Simulation summary

| Compound | Symmetry | Case | Functional | Remark | Calculated bandgap energy [eV] | observed |
|---|---|---|---|---|---|---|
| Al2MgO4 | R3m | - | HSE06 | - | 6.26 | - |
| TiZr4Pb5O15 | P1 | - | HSE06 | - | 3.92 | - |
| Ti5Fe4Au | P4/mmm | - | TM | - | 0.00 | - |
| Pb7TeO13 | R3m | - | HSE06 | - | 2.14 | - |
| Ru2GaAs | P4/mmm | - | HSE06 | - | 0.00 | - |
| TaLaN2O | Fmm2 | - | B3PW91 | - | 2.20 | TaLaN2O (phase not stated): optical gap = 2.0 eV (powder, diffuse reflectance onset) |
| LiBGeS4 | I-4 | I-4-ordered, unlike-pair fraction 100% | HSE06 | - | 3.72 | - |
| Ca2CoRhO6 | P-1 | - | HSE06 | - | 0.43 | - |
| Te2SeSO8 | Cm | - | GW (G0W0@r²SCAN) | - | 4.66 | - |
| Y2O5C | Ama2 | - | HSE06 | - | 6.17 | - |
| CuLa6Cs5Se12 | P321 | - | HSE06 | - | 2.65 | - |
| Zr3TaC2N2 | P-6m2 | constrained to the TaNb3C2N2 lattice | HSE06 | - | 0.00 | - |
| CoCsF4 | I4/mcm | - | HSE06 | - | 4.24 | - |
| AlWNb | Imma | - | HSE06 | - | 0.00 | - |
| C31H27NO | P1 | +1.2% biaxial strain in the (100) plane | HSE06+D3(BJ) | - | 2.67 | - |
| C8H12N12 | P21/c | - | HSE06 | - | 3.24 | - |
| Np2PaLi3Te6 | C2/m | - | HSE06 | - | 0.00 | - |
| SnAu2SrGe | P4/nmm | - | HSE06 | - | 0.00 | - |
| SnSb2Te4 | R-3m | +1.5% strain applied along the [1-100] axis | r²SCAN+rVV10 | - | 0.31 | - |
| FeNdO3 | Pnma | - | BLYP | 4f levels left out | 0.59 | optical gap = 2.06 eV (orthorhombic) |
| AlAu2Zr3 | Fd-3m | - | r2SCAN | - | 0.00 | - |
| FeCoBi2O6 | P4mm | - | HSE06 | - | 2.64 | - |
| Zn5BeS4Te2 | Cm | - | HSE06 | - | 1.90 | - |
| (110)-oriented SnCuRhTi surface | F-43m | 8.8-Å-thick slab | optB88-vdW | - | 0.00 | - |
| NbNaI5Cl | P1 | - | M05-2X | - | 3.66 | - |
| Sr2As3O9I | P-3 | - | HSE06 | - | 3.77 | - |
| Ba2CuZnO4 | P4/mmm | - | r²SCAN+U | - | 1.04 | - |
| NpCe2Tl3Se6 | C2/m | - | HSE06 | - | 2.01 | - |
| Ca5P3 | Pnma | - | r²SCAN+rVV10 | - | 0.16 | - |
| Cs2SiAs2 | Ibam | - | HSE06 | - | 1.78 | - |
| FeCaO2Cl | C2/m | - | HSE06 | - | 3.72 | - |
| GdLaSi2I2 | P3m1 | - | HSE06 | - | 0.00 | - |